DFT results

CrCo3 [P63/mmc, #194], (0001) slab, 5.9 Å thick; PBEsol+DMFT; coefficient of the T-linear term in the electronic heat capacity: 26.860 mJ/(mol K²)
MoZr2N [Immm, #71]; PBEsol+DMFT; coefficient of the T-linear term in the electronic heat capacity: 7.428 mJ/(mol K²)